Simulation summary

We ran r2SCAN on Ce3O3S2 (Pnma, No. 62) and found that its formation energy per atom is -3.27 eV atom⁻¹. We ran r2SCAN on the Ni-Rh-Pt compound Ni6RhPt3 (P21/m, No. 11) and found that its Ni 3d partial density of states at the Fermi level per eV per Ni atom is 1.18, its Rh 4d partial density of states at the Fermi level per eV per Rh atom is 0.79 and its Pt 5d partial density of states at the Fermi level per eV per Pt atom is 0.49. When a Pb_Al center in Cu-Al compound Cu3Al (Pm-3n, No. 223) (on 1 of 8 sublattice sites) is calculated with OFR2, the density of states within about 0.4 eV of the Fermi energy is 0.256 states/eV per atom. When Ti(AsO4)F (C2/c) is calculated with r2SCAN, the static k value is 19.0. We ran rev-vdW-DF2 on tin scandium telluride (SnSc2Te4) (I-4m2, No. 119) and found that its formation energy per atom is -0.86 eV atom⁻¹. When ZrAl4Mg2SiN8 (P1, No. 1) is calculated with r2SCAN, the energy above the convex hull of competing phases is 77 meV atom⁻¹. When thallium protactinium plutonium sulfide (Tl2PaPu2S6) (C2/m, No. 12) is calculated with r²SCAN+rVV10, the b-axis hole mass mh,b is 36 mₑ. When the La-Pt-Ag-In compound La3Pt2AgIn3 (P-62m, No. 189) is calculated with r2SCAN, the 400–700 nm absorption cross section per volume of a sphere in water in the small-particle limit is 18 μm²/μm³ and the 700–1350 nm absorption cross section per volume of a sphere in water in the small-particle limit is 4.3 μm²/μm³. We ran r2SCAN on Li3Tl(NO3)4 (R32) and found that its mean atomic volume is 11.4 Å³/atom. When CdCu2SiSe4 (Pmn21, No. 31) is calculated with HSE06, the distance from selenium to the furthest atom in its first coordination sphere is 2.686 Å. We ran r2SCAN on silver ruthenium fluoride (AgRuF5) (C2/c, No. 15) and found that its ratio of bulk modulus to shear modulus is 1.98, its speed of sound (longitudinal) is 2.99 km/s, its sound velocity vT (shear mode) is 1.64 km/s, its average speed of sound is 1.83 km/s, its ΘD is 216 K and its minimum lattice thermal conductivity κ_min is 0.55 W/m-K. When cubic CaO(100) on top of orthorhombic Sr3SiO(001) is calculated with r²SCAN+rVV10, the work of separation (WoS) is 0.482 J/m^2, the closest atomic contact across the interface is 2.54 Å and the potential step due to the interface dipole is -0.679 eV.